First-principles data

[r2SCAN] purple plague (AuAl₂), dilute solid solution of copper (remark: it replaces Au): solution enthalpy at the solid solubility limit = 0.05 eV, solute misfit volume = -6.7 Å³ per solute atom, strongest impurity–vacancy binding energy (vacancy on a neighbouring site) = 0.00 eV
[r2SCAN] η-Mo₃Fe₃N (Fd-3m), dilute C substitutional on N (CN): solution enthalpy at the solid solubility limit = 0.28 eV, solute misfit volume = 0.5 Å³ per solute atom
[r2SCAN] Ni2B (I4/mcm), dilute Ge solute (remark: it replaces Ni): solution enthalpy at the solid solubility limit = 1.21 eV, solute misfit volume = 4.3 Å³ per solute atom
[r2SCAN] Cu3Au-type Mn₃Ge, dilute solid solution of lanthanum (remark: it replaces Mn): solution enthalpy at the solid solubility limit = 4.31 eV, solute misfit volume = 31.9 Å³ per solute atom, magnetic moment of the solute atom = 0.1 μB
[r2SCAN] CoRu7 (P-6m2), dilute Mn solute (remark: it replaces Co): solution enthalpy at the solid solubility limit = -0.07 eV, solute misfit volume = 2.0 Å³ per solute atom, magnetic moment of the solute atom = 2.9 μB
[r2SCAN] AlTi₃N₄ (Pm-3m), dilute solid solution of bismuth (remark: it replaces Al): solution enthalpy at the solid solubility limit = 3.17 eV, solute misfit volume = 15.9 Å³ per solute atom
[r2SCAN] Eu₂Mn₅Al₁₂ (R-3m), dilute solid solution of copper (remark: it replaces Mn): solution enthalpy at the solid solubility limit = 0.24 eV, solute misfit volume = -2.2 Å³ per solute atom
[r2SCAN] Cr3Si-type Mo₃Al, dilute solid solution of ruthenium (remark: it replaces Mo): solution enthalpy at the solid solubility limit = 0.62 eV, solute misfit volume = -1.9 Å³ per solute atom, strongest impurity–vacancy binding energy (vacancy on a neighbouring site) = 0.38 eV
[r2SCAN] DyTiGe (P4/nmm), dilute B substitutional on Ge (BGe): solution enthalpy at the solid solubility limit = 1.49 eV, solute misfit volume = -7.8 Å³ per solute atom
[r2SCAN] L12 FePt₃ (Pm-3m), dilute solid solution of copper (remark: it replaces Fe): solution enthalpy at the solid solubility limit = 0.06 eV, solute misfit volume = -1.1 Å³ per solute atom
[r2SCAN] FePd₂ (I4/mmm), dilute solid solution of manganese (remark: it replaces Fe): solution enthalpy at the solid solubility limit = 0.30 eV, solute misfit volume = 2.7 Å³ per solute atom, magnetic moment of the solute atom = 4.0 μB
[r2SCAN] niobium monosulfide (P-6m2), dilute solid solution of silicon (remark: it replaces S): solution enthalpy at the solid solubility limit = 0.30 eV, solute misfit volume = 2.0 Å³ per solute atom
[r2SCAN] Ca2Pd5Cu2In (P4/mbm), dilute Mn solute (remark: it replaces In): solution enthalpy at the solid solubility limit = 0.67 eV, solute misfit volume = -3.5 Å³ per solute atom, magnetic moment of the solute atom = 4.4 μB
[r2SCAN] ThRhGa (P-62m), dilute solid solution of copper (remark: it replaces Rh): solution enthalpy at the solid solubility limit = 0.02 eV, solute misfit volume = -1.1 Å³ per solute atom
[r2SCAN] Zr₄Fe₂N (Fd-3m), dilute solid solution of silicon (remark: it replaces Fe): solution enthalpy at the solid solubility limit = 0.65 eV, solute misfit volume = 2.3 Å³ per solute atom
[r2SCAN] Hf₅TaC₆ (C2/m), dilute solid solution of palladium (remark: it replaces C): solution enthalpy at the solid solubility limit = 3.63 eV, solute misfit volume = 14.0 Å³ per solute atom
[r2SCAN] ordered NiGe₀.₅Si₀.₅ (P2₁/m), dilute solid solution of phosphorus (remark: it replaces Si): solution enthalpy at the solid solubility limit = 0.06 eV, solute misfit volume = 0.1 Å³ per solute atom
[r2SCAN] Nb₅GaSn₂ (I4/mcm), dilute solid solution of lanthanum (remark: it replaces Nb): solution enthalpy at the solid solubility limit = 3.10 eV, solute misfit volume = 17.4 Å³ per solute atom
[r2SCAN] chromium aluminum carbide MAX phase (P6₃/mmc), dilute F substitutional on C (FC): solution enthalpy at the solid solubility limit = 4.23 eV, solute misfit volume = 9.4 Å³ per solute atom
[r2SCAN] CsCl-type ruthenium aluminide, dilute solid solution of vanadium (remark: it replaces Al): solution enthalpy at the solid solubility limit = 0.01 eV, solute misfit volume = -0.1 Å³ per solute atom
[r2SCAN] FeIr₃ (Pm-3m), dilute solid solution of silicon (remark: it replaces Ir): solution enthalpy at the solid solubility limit = 1.00 eV, solute misfit volume = -1.5 Å³ per solute atom
[r2SCAN] Ru₂Si (Pnma), dilute solid solution of antimony (remark: it replaces Si): solution enthalpy at the solid solubility limit = 1.12 eV, solute misfit volume = 8.4 Å³ per solute atom
[r2SCAN] oP10-chromium tetraboride, dilute Sr substitutional on Cr (SrCr): solution enthalpy at the solid solubility limit = 13.48 eV, solute misfit volume = 17.0 Å³ per solute atom
[r2SCAN] Ti₅Ge₃ (P6₃/mcm), dilute solid solution of phosphorus (remark: it replaces Ge): solution enthalpy at the solid solubility limit = 0.11 eV, solute misfit volume = -4.4 Å³ per solute atom
[r2SCAN] ZrIn₃ (I4/mmm), dilute solid solution of germanium (remark: it replaces In): solution enthalpy at the solid solubility limit = 0.36 eV, solute misfit volume = -6.9 Å³ per solute atom
[r2SCAN] Ni3B (Pnma), dilute Al solute (remark: it replaces Ni): solution enthalpy at the solid solubility limit = 0.76 eV, solute misfit volume = 2.6 Å³ per solute atom
[r2SCAN] Sc₅Ge₄ (Pnma), dilute solid solution of gallium (remark: it replaces Ge): solution enthalpy at the solid solubility limit = 0.43 eV, solute misfit volume = 0.6 Å³ per solute atom